{"compound": "anatase titanium(IV) oxide", "method": "r2SCAN", "volume of the unit cell (12 atoms) [Å³]": 137.6, "volume per atom [Å³]": 11.47}